{"compound": "Ca₃Ir₂Ge₃", "space_group": "Cmcm", "method": "r²SCAN", "color coordinate L*": 73, "a*": 0.00, "b*": 2, "C*ab": 2}
{"compound": "MgPdZn₂", "space_group": "Pmmn", "method": "r²SCAN", "color coordinate L*": 84, "a*": 8, "b*": 12, "C*ab": 14}
{"compound": "Sc4SeS3", "space_group": "P63/mmc", "method": "r²SCAN", "color coordinate L*": 84, "a*": -4, "b*": 48, "C*ab": 48}
{"compound": "Zr₄N₃", "space_group": "C2/m", "method": "r²SCAN", "color coordinate L*": 75, "a*": 1, "b*": 6, "C*ab": 7}
{"compound": "SrOs₂P₂", "space_group": "I4/mmm", "method": "r²SCAN", "color coordinate L*": 66, "a*": 7, "b*": -2, "C*ab": 7}
{"compound": "La₂MgIn", "space_group": "P4/mmm", "method": "r²SCAN", "color coordinate L*": 81, "a*": 0.00, "b*": -1, "C*ab": 1}
{"compound": "Sc₆Sn₂CO", "space_group": "Fm3̄m", "method": "r²SCAN", "color coordinate L*": 64, "a*": 0.00, "b*": -6, "C*ab": 6}
{"compound": "Y₂NiAl₄Ge₂", "space_group": "I4/mmm", "method": "r²SCAN", "color coordinate L*": 74, "a*": 1, "b*": -3, "C*ab": 3}
{"compound": "LaAu₆Ga₄", "space_group": "P6̄m2", "method": "r²SCAN", "color coordinate L*": 82, "a*": 3, "b*": 3, "C*ab": 4}
{"compound": "Yb2IrGe2", "space_group": "C2/m", "method": "r²SCAN", "color coordinate L*": 72, "a*": 4, "b*": 2, "C*ab": 4}
{"compound": "PtCu₂", "space_group": "I4₁/amd", "method": "r²SCAN", "color coordinate L*": 84, "a*": 0.00, "b*": 5, "C*ab": 5}
{"compound": "Ni2HfGe", "space_group": "Cmcm", "method": "r²SCAN", "color coordinate L*": 78, "a*": -1, "b*": 2, "C*ab": 2}
{"compound": "Sc₂MgPt₂", "space_group": "Immm", "method": "r²SCAN", "color coordinate L*": 73, "a*": 6, "b*": 6, "C*ab": 8}
{"compound": "NbAuBi", "space_group": "I4/mmm", "method": "r²SCAN", "color coordinate L*": 76, "a*": 0.00, "b*": -3, "C*ab": 3}
{"compound": "Ca₂Ag₃", "space_group": "R3̄m", "method": "r²SCAN", "color coordinate L*": 88, "a*": 1, "b*": 5, "C*ab": 5}
{"compound": "HfZrMoAu", "space_group": "P4mm", "method": "r²SCAN", "color coordinate L*": 76, "a*": 0.00, "b*": 0.00, "C*ab": 0.00}
{"compound": "Zr₃Al₅", "space_group": "I4/mmm", "method": "r²SCAN", "color coordinate L*": 80, "a*": 1, "b*": 3, "C*ab": 3}
{"compound": "SrMgPt", "space_group": "P4/nmm", "method": "r²SCAN", "color coordinate L*": 83, "a*": -1, "b*": 24, "C*ab": 24}
{"compound": "HoPd₂Ge", "space_group": "Pnma", "method": "r²SCAN", "color coordinate L*": 78, "a*": -2, "b*": 6, "C*ab": 6}
{"compound": "Sc6CuAu5", "space_group": "Cmmm", "method": "r²SCAN", "color coordinate L*": 65, "a*": 17, "b*": 9, "C*ab": 19}
{"compound": "RhAuBi₄", "space_group": "C2/c", "method": "r2SCAN+rVV10", "color coordinate L*": 80, "a*": 1, "b*": 1, "C*ab": 1}
{"compound": "FeRu2Al3", "space_group": "P4/mmm", "method": "r²SCAN", "color coordinate L*": 76, "a*": -1, "b*": 4, "C*ab": 4}
{"compound": "Rh₂AgGa₂", "space_group": "P4/mbm", "method": "r²SCAN", "color coordinate L*": 77, "a*": 2, "b*": 16, "C*ab": 16}
{"compound": "B33 HfPt", "space_group": "Cmcm", "method": "r²SCAN", "color coordinate L*": 76, "a*": 2, "b*": 5, "C*ab": 6}